DFT results

r²SCAN gives Sr2AgIn2 in C2/m a cell volume of 619.6 Å³ and a number of formula units Z of 4. PBEsol gives Lu4Al3N7 in R3m a cell volume (hexagonal axes, 42 atoms) of 463.6 Å³ and a volume per atom of 11.04 Å³. HSE06 gives MgCdZn2Se4 in Cm a cell volume (16 atoms) of 405.4 Å³. HSE06 gives Mo2CrTaN4 in P-3m1 a cell volume (8 atoms) of 76.99 Å³ and a volume per atom of 9.623 Å³.